compound	space group	case	functional	result
Ba4MnSb4	#137	-	r²SCAN+rVV10	states at the Fermi level per eV per atom of its element (Ba 5d) 0.24; states at the Fermi level per eV per atom of its element (Mn 3d) 0.19; states at the Fermi level per eV per atom of its element (Sb 5s) 0.011; states at the Fermi level per eV per atom of its element (Sb 5p) 0.75
CaZnPF	P4/nmm	at 300 K	r2SCAN	frequency below which heat is carried in 100 nm grains (50%) 87 cm-1; frequency below which heat is carried in 100 nm grains (90%) 243 cm-1
TlSn2VBr8	#2	-	r²SCAN+U+rVV10	energy above hull 54 meV/atom; density 5.01 g/cm³; formation energy with spin-orbit coupling -0.875 eV/atom
Ca2In2Bi3	#12	-	r²SCAN+rVV10	permittivity at 633 nm (ε1) 17; permittivity at 633 nm (ε2) 21